Computed values

| Crystal | Symmetry | Theory | Bulk modulus [GPa] |
|---|---|---|---|
| CuNi3O4 | Cmmm | r2SCAN+U | 195 |
| Cu5SnP | P4/mmm | r²SCAN | 127 |
| KScGeBr3Cl3 | P1 | PBEsol | 15 |
| BaBiO3 (barium bismuth oxide) | C2/m | r²SCAN | 67 |